{"compound": "rhombohedral FeAsF6", "space_group": "R-3", "method": "MACE-MPA-0 (machine-learned potential)", "remark": "not the ground state; doubtful: it relaxed to a cell whose proportions differ from the given one's by over 8%", "minimum optical phonon frequency ω_min at the Γ point (imaginary modes negative) [1/cm]": 42.96}
{"compound": "hexagonal Si3N", "space_group": "P6_322", "method": "PBEsol", "minimum optical phonon frequency ω_min at the Γ point (imaginary modes negative) [1/cm]": -427.6}
{"compound": "cubic RhGe2", "space_group": "Fm-3m", "method": "HSE06", "minimum optical phonon frequency ω_min at the Γ point (imaginary modes negative) [1/cm]": 165.9}
{"compound": "omega-phase zirconium", "method": "r²SCAN", "minimum optical phonon frequency ω_min at the Γ point (imaginary modes negative) [1/cm]": 89.39, "basal-plane resistivity due to electron-phonon scattering at 300 K [μΩ-cm]": 43.13, "electron-phonon mass enhancement parameter λ": 0.576, "300 K electron mean free path [nm]": 3.630, "lab value": "Zr (P63/mmc): electron–phonon coupling constant = 0.41 (empirical value); Zr (α hcp, P63/mmc): resistivity = 40 μΩ cm"}
{"compound": "hexagonal tantalum ditelluride", "space_group": "P6_3/mmc", "system": "on the lattice of VTe2", "method": "vdW-DF2", "minimum optical phonon frequency ω_min at the Γ point (imaginary modes negative) [1/cm]": 16.63}
{"compound": "C8H6F3NO", "space_group": "P-1", "system": "at 1.5 GPa", "method": "rVV10", "minimum optical phonon frequency ω_min at the Γ point (imaginary modes negative) [1/cm]": 52.89}
{"compound": "TlSe-type In0.5Ga0.5Se", "method": "PBEsol", "remark": "doubtful", "minimum optical phonon frequency ω_min at the Γ point (imaginary modes negative) [1/cm]": -37.57}
{"compound": "L12 PtPd3", "space_group": "Pm-3m", "method": "r²SCAN", "minimum optical phonon frequency ω_min at the Γ point (imaginary modes negative) [1/cm]": 133.6}
{"compound": "rhombohedral Sn7Se5Te2", "space_group": "R-3m", "system": "+4.5% shear strain between [11-20] and [0001]", "method": "PBEsol", "minimum optical phonon frequency ω_min at the Γ point (imaginary modes negative) [1/cm]": -26.99}
{"compound": "La2PtSn3", "space_group": "Imm2", "method": "PET-OMAD-S (machine-learned potential)", "minimum optical phonon frequency ω_min at the Γ point (imaginary modes negative) [1/cm]": -59.76}
{"compound": "HfAuCu4", "space_group": "F-43m", "system": "at 8 GPa", "method": "r²SCAN", "minimum optical phonon frequency ω_min at the Γ point (imaginary modes negative) [1/cm]": 115.2}
{"compound": "orthorhombic InBiO4", "space_group": "Cmmm", "system": "+0.75% biaxial strain in the (001) plane", "method": "r²SCAN", "minimum optical phonon frequency ω_min at the Γ point (imaginary modes negative) [1/cm]": 80.54}
{"compound": "monoclinic dicalcium silicate", "space_group": "P2_1/m", "method": "PBEsol", "minimum optical phonon frequency ω_min at the Γ point (imaginary modes negative) [1/cm]": -69.22, "mean high-frequency relative permittivity": 3.203, "direction-averaged n(0)": 1.790, "lab value": "Ca2SiO4 (larnite): refractive index = 1.715 (at 589 nm, single tabulated value)"}
{"compound": "orthorhombic HfNiSi2", "space_group": "Pmn2_1", "method": "PBEsol", "minimum optical phonon frequency ω_min at the Γ point (imaginary modes negative) [1/cm]": 91.95, "electron-phonon mass enhancement parameter λ": 0.331, "300 K electron mean free path [nm]": 6.881}
{"compound": "CaAlLaAg", "space_group": "P4mm", "method": "PET-OMat-S (machine-learned potential)", "minimum optical phonon frequency ω_min at the Γ point (imaginary modes negative) [1/cm]": 78.44}
{"compound": "monoclinic BClBrI", "space_group": "P2_1/m", "system": "at 2 GPa", "method": "r2SCAN+D3(BJ)", "minimum optical phonon frequency ω_min at the Γ point (imaginary modes negative) [1/cm]": 35.63}
{"compound": "rhombohedral Zr3S2Se4", "space_group": "R3", "system": "+2% uniaxial strain along [0001]", "method": "GFN1-xTB (tight binding)", "remark": "doubtful: it relaxed to a cell whose proportions differ from the given one's by over 8%", "minimum optical phonon frequency ω_min at the Γ point (imaginary modes negative) [1/cm]": 48.66}
{"compound": "NaMoCl6", "space_group": "R-3", "system": "+3% uniaxial strain along [0001]", "method": "PET-OMat-S (machine-learned potential)", "minimum optical phonon frequency ω_min at the Γ point (imaginary modes negative) [1/cm]": 47.11}
{"compound": "tetragonal Mn2C", "space_group": "I4/mcm", "method": "PET-OMat-S (machine-learned potential)", "minimum optical phonon frequency ω_min at the Γ point (imaginary modes negative) [1/cm]": 42.77}
{"compound": "tetragonal LiAgAl2S4", "space_group": "I-4", "system": "on the lattice of LiAgAl2Se4", "method": "HSEsol", "minimum optical phonon frequency ω_min at the Γ point (imaginary modes negative) [1/cm]": 59.19}
{"compound": "rhombohedral ordered HgSe0.2Te0.8", "space_group": "R3m", "method": "Stillinger-Weber (force field)", "minimum optical phonon frequency ω_min at the Γ point (imaginary modes negative) [1/cm]": 21.87}
{"compound": "cubic Ir4N", "space_group": "Pm-3m", "method": "PBEsol", "minimum optical phonon frequency ω_min at the Γ point (imaginary modes negative) [1/cm]": -366.6}
{"compound": "LaN", "space_group": "P63/mmc", "method": "PBEsol", "minimum optical phonon frequency ω_min at the Γ point (imaginary modes negative) [1/cm]": -239.5}
{"compound": "tetragonal Ca2CdWO6", "space_group": "I4/m", "system": "at 6 GPa", "method": "PBEsol", "minimum optical phonon frequency ω_min at the Γ point (imaginary modes negative) [1/cm]": -181.4, "mean high-frequency relative permittivity": 4.941, "direction-averaged n(0)": 2.223, "birefringence Δn (n_e − n_o)": 0.003}
{"compound": "trigonal CdZn5S4Se2", "space_group": "P3m1", "system": "+1.12% shear strain between [11-20] and [1-100]", "method": "PET-MAD-S 1.6 (machine-learned potential)", "minimum optical phonon frequency ω_min at the Γ point (imaginary modes negative) [1/cm]": 27.65}
{"compound": "orthorhombic In2Ga2N3As", "space_group": "Pmm2", "system": "on the lattice of In2Al2N3As", "method": "PET-OMat-S (machine-learned potential)", "minimum optical phonon frequency ω_min at the Γ point (imaginary modes negative) [1/cm]": 58.51}
{"compound": "hexagonal Zr3PtNiMnAl3", "space_group": "P-6", "method": "PBEsol", "minimum optical phonon frequency ω_min at the Γ point (imaginary modes negative) [1/cm]": 114.2}
{"compound": "monoclinic Ca2Pd2Ag", "space_group": "C2/c", "method": "r²SCAN", "minimum optical phonon frequency ω_min at the Γ point (imaginary modes negative) [1/cm]": 61.02}
{"compound": "Ru2IrAg", "space_group": "Pmmm", "method": "PBEsol", "minimum optical phonon frequency ω_min at the Γ point (imaginary modes negative) [1/cm]": 116.7, "electron-phonon mass enhancement parameter λ": 0.528, "300 K electron mean free path [nm]": 4.132}
{"compound": "tetragonal Ca3In2O6", "space_group": "I4/mmm", "system": "at 6 GPa", "method": "PBEsol", "minimum optical phonon frequency ω_min at the Γ point (imaginary modes negative) [1/cm]": -164.6, "mean high-frequency relative permittivity": 4.292, "direction-averaged n(0)": 2.072}
{"compound": "orthorhombic magnesium indium oxide", "space_group": "Cmcm", "method": "PBEsol", "minimum optical phonon frequency ω_min at the Γ point (imaginary modes negative) [1/cm]": -80.50, "mean high-frequency relative permittivity": 4.779, "direction-averaged n(0)": 2.186}
{"compound": "1T-hafnium disulfide", "space_group": "P-3m1", "method": "r2SCAN+D3(BJ)", "minimum optical phonon frequency ω_min at the Γ point (imaginary modes negative) [1/cm]": 159.4, "κ_l,avg (300 K) [W/m-K]": 13.96, "κ_ph(300 K) perpendicular to the c axis [W/m-K]": 19.61, "κ_L,c(300 K) [W/m-K]": 2.656, "isotopically pure lattice thermal conductivity κ_pure at 300 K, averaged over x, y and z [W/m-K]": 14.06}